Calculated properties

CaSn5 (Cmmm) by r²SCAN -> energy above hull 127 meV/atom, cohesive energy 3.21 eV/atom, states at Fermi level 0.46 per eV per atom, unenhanced Sommerfeld coefficient 6.54 mJ/(mol K²), density 6.29 g/cm³, formation energy with spin-orbit coupling -0.147 eV/atom
AsSbSc2 (P63/mmc) by r²SCAN -> energy above hull 9 meV/atom, cohesive energy 4.72 eV/atom, states at Fermi level 0.18 per eV per atom, unenhanced Sommerfeld coefficient 1.68 mJ/(mol K²), density 5.17 g/cm³, formation energy with spin-orbit coupling -1.349 eV/atom
V3Ni6Al (P21/m) by r²SCAN -> energy above hull 39 meV/atom, cohesive energy 4.82 eV/atom, states at Fermi level 0.77 per eV per atom, unenhanced Sommerfeld coefficient 18.1 mJ/(mol K²), density 7.76 g/cm³
AuGa3V12 (Pmmm) by r²SCAN -> energy above hull 20 meV/atom, cohesive energy 4.47 eV/atom, states at Fermi level 0.95 per eV per atom, unenhanced Sommerfeld coefficient 35.8 mJ/(mol K²), density 7.54 g/cm³, formation energy with spin-orbit coupling -0.229 eV/atom
Co6Ge6Ti (P6/mmm) by r²SCAN -> energy above hull 76 meV/atom, cohesive energy 4.48 eV/atom, states at Fermi level 0.40 per eV per atom, unenhanced Sommerfeld coefficient 12.2 mJ/(mol K²), density 8.50 g/cm³
La5SnGe2 (I4/mcm) by r²SCAN -> energy above hull 14 meV/atom, cohesive energy 4.68 eV/atom, states at Fermi level 0.86 per eV per atom, unenhanced Sommerfeld coefficient 16.16 mJ/(mol K²), density 6.30 g/cm³, formation energy with spin-orbit coupling -0.848 eV/atom
AlCHf3 (Cmcm) by r²SCAN -> energy above hull 0.0 meV/atom, cohesive energy 6.74 eV/atom, states at Fermi level 0.48 per eV per atom, unenhanced Sommerfeld coefficient 5.70 mJ/(mol K²), density 11.03 g/cm³, formation energy with spin-orbit coupling -0.686 eV/atom
Cu3O12Pt4Y (Im-3) by r²SCAN -> energy above hull 101 meV/atom, cohesive energy 4.64 eV/atom, states at Fermi level 0.27 per eV per atom, unenhanced Sommerfeld coefficient 13.0 mJ/(mol K²), density 9.69 g/cm³, formation energy with spin-orbit coupling -1.028 eV/atom
GePt2V (Pmma) by r²SCAN -> energy above hull 61 meV/atom, cohesive energy 5.49 eV/atom, states at Fermi level 0.53 per eV per atom, unenhanced Sommerfeld coefficient 5.04 mJ/(mol K²), density 13.82 g/cm³, formation energy with spin-orbit coupling -0.493 eV/atom
MgPd2Ga (Fm-3m) by r²SCAN -> energy above hull 0.0 meV/atom, cohesive energy 3.90 eV/atom, states at Fermi level 0.37 per eV per atom, unenhanced Sommerfeld coefficient 3.52 mJ/(mol K²), density 8.56 g/cm³
LaY5Te6 (C2/m) by r2SCAN+rVV10 -> energy above hull 32 meV/atom, cohesive energy 5.00 eV/atom, states at Fermi level 0.56 per eV per atom, unenhanced Sommerfeld coefficient 15.7 mJ/(mol K²), density 6.29 g/cm³, formation energy with spin-orbit coupling -1.581 eV/atom
Al2MgRh2 (P4/mbm) by r²SCAN -> energy above hull 76 meV/atom, cohesive energy 4.81 eV/atom, states at Fermi level 0.28 per eV per atom, unenhanced Sommerfeld coefficient 3.30 mJ/(mol K²), density 6.34 g/cm³
Ba3Ag4Ga4 (Immm) by r²SCAN -> energy above hull 89 meV/atom, cohesive energy 2.94 eV/atom, states at Fermi level 0.65 per eV per atom, unenhanced Sommerfeld coefficient 16.9 mJ/(mol K²), density 6.33 g/cm³
Zn2Sb (C2/m) by r²SCAN -> energy above hull 157 meV/atom, cohesive energy 1.72 eV/atom, states at Fermi level 0.32 per eV per atom, unenhanced Sommerfeld coefficient 2.28 mJ/(mol K²), density 7.02 g/cm³, formation energy with spin-orbit coupling 0.108 eV/atom
AuMg2PtSr (I4mm) by r²SCAN -> energy above hull 10 meV/atom, cohesive energy 3.63 eV/atom, states at Fermi level 0.38 per eV per atom, unenhanced Sommerfeld coefficient 4.50 mJ/(mol K²), density 7.77 g/cm³, formation energy with spin-orbit coupling -0.749 eV/atom
Ag2Ga5Mg (Pbam) by r²SCAN -> energy above hull 108 meV/atom, cohesive energy 2.66 eV/atom, states at Fermi level 0.31 per eV per atom, unenhanced Sommerfeld coefficient 5.92 mJ/(mol K²), density 6.87 g/cm³